{"compound": "Cu4GeS4", "space_group": "P21/c", "method": "r2SCAN", "unit cell volume (72 atoms) [Å³]": 1251, "volume per atom [Å³]": 17.37}
{"compound": "low-pressure Mg3BN3", "method": "r2SCAN", "volume of the unit cell (14 atoms) [Å³]": 173.2}
{"compound": "Tl2Pb2S3", "space_group": "C2/m", "method": "r²SCAN+rVV10+SOC", "volume of the conventional unit cell (Z = 2) [Å³]": 385.4}
{"compound": "ZrO2", "space_group": "C2/m", "method": "HSE06", "conventional cell volume (Z = 8) [Å³]": 353.3, "volume per atom [Å³]": 14.72}